First-principles data

HSE run on Cr₂S₃ (R3̄c, no. 167) finished: calculated energy gap = 1.49 eV [experiment: Cr2S3 (phase not stated): band gap 0.9 eV (n-type)]